DFT results

Within r²SCAN+rVV10 with HSE06 band edges, the point defect O$_{S}$ in HfS$_3$ (P2$_1$/m) (site 2e at 0.74 0.25 0.45, in the growth that favours it most) is found to have a formation energy for E$_F$ in the middle of the band gap of 1.34 eV. SnAlTi$_6$C$_2$ (Fm$\bar{3}$m) was studied in HSE, where its theoretical band gap equals 0.0 eV. Within r²SCAN, CuHf$_3$ (P4/mmm) is found to have a hyperbolic bandwidth of 0.00 eV and an avg. Im ε$_{inter}$ for λ from 800 to 2500 nm of 46. Within r²SCAN+rVV10 with HSE06 band edges, Ge on Sb's site in MgGeSb2 (I-42d) (in the growth that favours it most) is found to have an E$_f$(q = 0, E$_F$ = E$_{VBM}$) of 1.09 eV and an E$_f$(q = -1, E$_F$ = E$_{VBM}$) of 1.11 eV. CoPSe (P2$_1$/c) was studied in r²SCAN, where its energy above the ground-state hull equals 0.0 meV per atom, its cohesion energy equals 4.02 eV per atom and its density equals 6.28 g/cm3. As measured, CoPSe (pyrite type, high-pressure modification, Pa-3) has a density of 6.29 g/cm³ (298 K, X-ray density). Within r²SCAN with spin–orbit coupling, MgB$_2$C$_2$ (Pnnm) is found to have an undoped thermopower at 900 K with ∇T along a of -258 μV K⁻¹, a thermopower S (undoped, b direction, 900 K) of -446 μV K⁻¹ and an intrinsic Seebeck coefficient along the c axis at 900 K of -46 μV K⁻¹. WNb (P4/nmm) was studied in r²SCAN, where its Fermi-level DOS including spin-orbit effects equals 0.59 per eV per atom and its spin-orbit-corrected cohesive energy E$_{coh}$ equals 7.01 eV per atom. Sr$_6$Ba$_5$ (Immm) was studied in r²SCAN, where its Fermi-level density of states equals 0.82 per eV per atom.